| Formula | Symmetry | System | Theory | Remark | Result |
|---|---|---|---|---|---|
| LaYZn₂As₂O₂ | P4mm | Zr_Y, Δμ at the growth limit of lowest defect ΔHf | r2SCAN with HSE06 band edges | - | E_form at the VBM (q = +1) 0.08 eV; E_form at the VBM (q = 0) 1.33 eV |
| dolomite-type barium titanium borate | - | Be_B, Δμ at the growth limit of lowest defect ΔHf | r2SCAN with HSE06 band edges | further charges may be stable; The perfect crystal gains by a distortion that a defect or a carrier set off in another calculation, so it is probably unstable at 0 K, and these numbers are for the undistorted form | E_form at the VBM (q = +1) 1.49 eV; E_form at the VBM (q = 0) 2.18 eV; E_form at the VBM (q = -1) 3.21 eV |
| Sc₃InS₆ | R3 | Mg_Sc, 3a (0, 0, 0), allowed μi giving the lowest defect ΔHf | r2SCAN with HSE06 band edges | further charges may be stable | E_form at the VBM (q = +3) 0.10 eV; E_form at the VBM (q = +1) 1.22 eV; E_form at the VBM (q = -1) 1.44 eV |
| NaRhZrO4 | Imma | Zr vacancy, in the growth that favours it most | r2SCAN with HSE06 band edges | - | E_form at the VBM (q = -2) 4.22 eV; E_form at the VBM (q = -3) 6.16 eV; E_form at the VBM (q = -4) 8.32 eV |
| BaHf₂O₅ | C2/m | Hfᵢ, Δμ at the growth limit of lowest defect ΔHf | r2SCAN with HSE06 band edges | further charges may be stable | E_form at the VBM (q = +4) -13.77 eV; E_form at the VBM (q = +3) -9.71 eV; E_form at the VBM (q = +2) -5.55 eV |
| C₄H₆AgN₃ | I4̄2d | Va_H, defect on 16e at 0.06, 0.62, 0.63, at the chemical potentials of the phases the host would decompose to | r2SCAN+rVV10 with HSE06 band edges | - | E_form at the VBM (q = +1) 1.17 eV; E_form at the VBM (q = 0) 1.26 eV; E_form at the VBM (q = -1) 4.01 eV |
| chalcopyrite copper aluminum disulfide | - | Gd_Cu, Δμ at the growth limit of lowest defect ΔHf | r2SCAN with HSE06 band edges | - | E_form at the VBM (q = +1) 1.99 eV; E_form at the VBM (q = 0) 3.72 eV; E_form at the VBM (q = -1) 6.56 eV; E_form at the VBM (q = -2) 9.65 eV; E_form at the VBM (q = -3) 13.34 eV |
| RbNa2BO3 | Pmmn | Be on B's site, in the growth that favours it most | r2SCAN with HSE06 band edges | further charges may be stable | E_form at the VBM (q = 0) -0.04 eV; E_form at the VBM (q = -1) 2.18 eV |
| pyroxene CaZnGe₂O₆ | - | vanadium atom occupying a Zn lattice site, Δμ at the growth limit of lowest defect ΔHf | r2SCAN with HSE06 band edges | further charges may be stable | E_form at the VBM (q = +3) -5.37 eV; E_form at the VBM (q = +2) -4.64 eV; E_form at the VBM (q = +1) -2.73 eV; E_form at the VBM (q = 0) 1.09 eV; E_form at the VBM (q = -1) 6.25 eV |
| Ca₃Ge₂As₄ | P2₁/c | Si_As, Wyck. 4e, frac. coords 0.49 0.2 0.77, defect's lowest-energy growth limit | r2SCAN with HSE06 band edges | - | E_form at the VBM (q = +1) 2.20 eV; E_form at the VBM (q = 0) 1.67 eV; E_form at the VBM (q = -1) 1.94 eV |
| hexagonal Li3P | P63/mmc | Mg on Li's site, site 4f at 1/3 2/3 0.58, in the growth that favours it most | r2SCAN with HSE06 band edges | - | E_form at the VBM (q = +1) -0.91 eV; E_form at the VBM (q = 0) 0.35 eV |
| BiSbTe₃ | R3m | N_Te, 3a (0, 0, 0.82), allowed μi giving the lowest defect ΔHf | r2SCAN+rVV10 with HSE06 band edges | - | E_form at the VBM (q = 0) 3.11 eV; E_form at the VBM (q = -1) 3.12 eV |
| lime (calcium oxide) | - | La_Ca, Δμ at the growth limit of lowest defect ΔHf | r2SCAN with HSE06 band edges | further charges may be stable | E_form at the VBM (q = +1) -3.71 eV; E_form at the VBM (q = 0) 1.56 eV |
| HgZnTe₂ | P4̄m2 | Zn_Hg, Δμ at the growth limit of lowest defect ΔHf | r2SCAN+rVV10 with HSE06 band edges | - | E_form at the VBM (q = 0) 0.00 eV |
| arsenopyrite-type rhodium diantimonide | - | Va_Sb, Wyck. 4e, frac. coords 0.35 0.64 0.13, defect's lowest-energy growth limit | r2SCAN with HSE06 band edges | further charges may be stable | E_form at the VBM (q = 0) 2.40 eV; E_form at the VBM (q = -1) 2.41 eV; E_form at the VBM (q = -2) 2.75 eV; E_form at the VBM (q = -3) 3.18 eV |
| calcium selenogallate | I422 | N_Se, Δμ at the growth limit of lowest defect ΔHf | r2SCAN+rVV10 with HSE06 band edges | - | E_form at the VBM (q = +1) 2.75 eV; E_form at the VBM (q = 0) 3.08 eV; E_form at the VBM (q = -1) 3.73 eV |
| YPSe₃S | P1̄ | Va_S, Δμ at the growth limit of lowest defect ΔHf | r2SCAN+rVV10 with HSE06 band edges | further charges may be stable | E_form at the VBM (q = +2) 0.74 eV; E_form at the VBM (q = +1) 0.46 eV; E_form at the VBM (q = 0) 1.23 eV |
| CuGa₂AsTe₂ | I4̄m2 | Mg_Ga, Δμ at the growth limit of lowest defect ΔHf | r2SCAN+rVV10 with HSE06 band edges | - | E_form at the VBM (q = 0) 0.79 eV; E_form at the VBM (q = -1) 0.82 eV |
| SrLaInO₄ | Pca2₁ | Li_Sr, Δμ at the growth limit of lowest defect ΔHf | r2SCAN with HSE06 band edges | - | E_form at the VBM (q = +1) 1.86 eV; E_form at the VBM (q = 0) 2.04 eV; E_form at the VBM (q = -1) 2.97 eV |
| 2H-tungsten ditelluride | P6₃/mmc | Hᵢ, Δμ at the growth limit of lowest defect ΔHf | r2SCAN+rVV10 with HSE06 band edges | - | E_form at the VBM (q = +1) 0.52 eV; E_form at the VBM (q = 0) 1.42 eV; E_form at the VBM (q = -1) 2.67 eV; E_form at the VBM (q = -2) 4.22 eV |
| BaGe₂P₂ | P4₂mc | S_P, Δμ at the growth limit of lowest defect ΔHf | r2SCAN with HSE06 band edges | - | E_form at the VBM (q = +1) 0.63 eV; E_form at the VBM (q = 0) 1.87 eV |
| ZB gallium arsenide | - | Se_As, Δμ at the growth limit of lowest defect ΔHf | r2SCAN with HSE06 band edges | further charges may be stable | E_form at the VBM (q = +1) -0.29 eV; E_form at the VBM (q = 0) 1.05 eV |
| delafossite copper gallium oxide | R3̄m | Si_Ga, Δμ at the growth limit of lowest defect ΔHf | r2SCAN with HSE06 band edges | further charges may be stable | E_form at the VBM (q = +1) 0.28 eV; E_form at the VBM (q = 0) 2.66 eV |
| BiMgVO₅ | P2₁/c | Va_O, Wyck. 4e, frac. coords 0.24 0.03 0.98, defect's lowest-energy growth limit | r2SCAN with HSE06 band edges | further charges may be stable | E_form at the VBM (q = +2) -3.38 eV; E_form at the VBM (q = +1) -0.59 eV; E_form at the VBM (q = 0) 2.02 eV |